Calculated properties

[AFQMC on cohesion (against r2SCAN)] NaRb2AsF6 (Fm-3m, #225): cohesive energy correction ΔE_coh from AFQMC = 0.00 eV per atom